Crystal  Symmetry  Theory  Result
FeCo2Pt  P4/mmm  HSE06  volume of the unit cell 53.39 Å³; number of formula units Z 1
NiGa4Al5  P4/mmm  r²SCAN  unit cell volume (Z = 1) 154.9 Å³; volume per atom 15.49 Å³
Hf2SbN2  I4/mmm  PBE  cell volume 177.8 Å³; number of atoms in the cell 10
ordered Hg0.5Zn0.5Se0.5S0.5  R3m  HSE06+D3  unit-cell volume (hexagonal axes) 281.8 Å³; number of atoms in the cell 12; volume per atom 23.48 Å³
MgS  F-43m  rSCAN  unit-cell volume (Z = 4) 179.9 Å³
SnReS4  P-6m2  rVV10  volume of the conventional unit cell (Z = 1) 124.9 Å³; volume per atom 20.82 Å³
wolframite-type MnMoO4  P2/c  PBEsol  conventional cell volume (Z = 2) 128.4 Å³; volume per atom 10.70 Å³
CsTi2W5Si14N28  Pm  r²SCAN  volume of the unit cell 661.0 Å³; number of atoms in the cell 50
Ca2AgCoF8  Cmmm  r²SCAN+U  conventional cell volume 347.8 Å³; number of atoms in the cell 24; volume per atom 14.49 Å³
Pt2HfO6  Cmmm  r²SCAN  unit cell volume (36 atoms) 413.3 Å³
MoRu  Amm2  PET-MAD-S 1.6 (machine-learned potential)  volume of the conventional unit cell 293.7 Å³; number of atoms in the cell 20
SrMoF6  C2/m  r²SCAN+U  cell volume (16 atoms) 325.1 Å³
Ta5MoN6  P-62m  PBEsol  unit cell volume 126.1 Å³; number of atoms in the cell 12
Ru3Si  P4/mmm  r²SCAN  unit cell volume 51.96 Å³; number of formula units Z 1
YPt4Ag  F-43m  r²SCAN  unit cell volume (Z = 4) 426.2 Å³
pyrite-type SiP2  -  rSCAN  cell volume V 186.6 Å³; number of atoms in the cell 12
CdZnSSe  P3m1  PBEsol  cell volume 93.48 Å³; number of formula units Z 1
NaCdAsO4  I-4  r²SCAN+D4  unit-cell volume (14 atoms) 225.9 Å³
SrCd2TeO6  R-3  r²SCAN+D4  cell volume V (hexagonal axes, 30 atoms) 414.0 Å³
GeS2  I-42d  r²SCANh  conventional cell volume (Z = 4) 289.1 Å³
ilmenite-type LiNbO3  R-3  r²SCAN  unit cell volume (hexagonal axes, 30 atoms) 332.3 Å³; volume per atom 11.08 Å³
Sr2CeSnO6  P4/mmm  PBEsol  unit cell volume (10 atoms) 150.9 Å³
RbAgSnBi2  P2  r²SCAN  cell volume 2644 Å³; number of formula units Z 16
In3Al2GaP3As3  P31m  PET-OMat-S (machine-learned potential)  volume of the conventional unit cell (Z = 1) 300.0 Å³; volume per atom 25.00 Å³